At the r2SCAN+SOC level, Cs2PtF4Cl2 (space group I4/mmm) (+2% uniaxial strain along [001]) shows a volume per atom of 23.3 Å³/atom.
According to DFT (r2SCAN), PrY3S6 (space group P21/m) has an RMS atomic displacement (S, a axis, 298 K) of 0.087 Å, an rms displacement of S along the b axis at 298 K of 0.088 Å and a √⟨u_c²⟩ of S at 298 K of 0.086 Å.
At the r2SCAN+rVV10 level, ScAl3(111) on top of hexagonal BN(0001) shows a minimum atom–atom distance between film and substrate of 3.67 Å and an interfacial dipole energy of 0.49 eV.
According to DFT (r2SCAN), La2W2C3 (space group C2/m, no. 12) has a La 5d electron count per atom (filled states) of 2.2, a La 4f electron count per atom (filled states) of 0.2, a band center ε_4f − E_F of occupied La states of -1.89 eV, a W 5d electron count per atom (filled states) of 4.7, a band center ε_5d − E_F of occupied W states of -3.12 eV and a C 2p electron count per atom (filled states) of 3.2.
At the r2SCAN+U level, K2MgCrF6 (space group I4/mmm) shows an ab-plane effective electron mass of 3.0 m0.
According to hybrid DFT (HSE06), the (110) surface of SrAuP (space group P213) (9.3 Å film) has a mean nearest-neighbour distance of 2.596 Å, a film thickness measured between the outermost atomic centers of 8.001 Å and a min. internuclear distance of 2.328 Å.
At the DFT (r2SCAN) level, Ag2CuPO4 (space group P1, no. 1) (remark: signs depend on the cell's orientation) shows a piezoelectric charge constant (d11) of -1.8 pC/N, a piezoelectric charge constant (d12) of 9.5 pC/N, a piezoelectric charge constant (d13) of -8.5 pC/N, a piezoelectric charge constant (d14) of -3.9 pC/N, a piezoelectric charge constant (d15) of -0.1 pC/N and a piezoelectric charge constant (d16) of 11.0 pC/N.
At the r2SCAN+rVV10 level, C15H14O2 (space group P-1, no. 2) shows a 24 component of the elastic stiffness tensor in Voigt notation of -1.1 GPa, a 25 component of the elastic stiffness tensor in Voigt notation of 0.1 GPa, a 26 component of the elastic stiffness tensor in Voigt notation of -0.1 GPa, a 34 component of the elastic stiffness tensor in Voigt notation of 2.7 GPa, a 35 component of the elastic stiffness tensor in Voigt notation of -3.1 GPa and a 36 component of the elastic stiffness tensor in Voigt notation of 0.2 GPa.